Calculated properties

Mn substituting for Ni (next to 4 Ir and 8 Ni) in IrRhNi2 (P4mm) (1 in 16) was studied in r²SCAN, where its average DOS within approximately ±0.4 eV of the Fermi level equals 1.245 states/eV per atom, its spin polarization near E_F equals -20.95 %, its total spin moment per cell equals 15.59 μB and its largest local magnetic moment (spin contribution) equals 3.563 μB.
Within r2SCAN+U, NaCaFeF6 (P321) is found to have a ΔH_f of -3.28 eV per atom.
Ba2EuO4 (I4/mmm) was studied in r²SCAN, where its free-carrier plasma frequency equals 1.87 eV, its √⟨v_F²⟩ equals 4.03 ×10⁵ m/s, its λ × ρ_0 equals 57.5 ×10⁻¹⁶ Ω m², its plasma frequency along the direction where it is lowest equals 0.02 eV, its plasma frequency along the direction where it is highest equals 2.29 eV and its product of resistivity and electron mean free path along the most favourable axis equals 38.3 ×10⁻¹⁶ Ω m².
Ba2AgPuO6 (C2/m) was studied in r2SCAN+U, where its minimum plutonium–oxygen bond distance d_min equals 2.01 Å, its minimum silver–oxygen bond distance d_min equals 2.36 Å and its minimum barium–oxygen bond distance d_min equals 2.68 Å.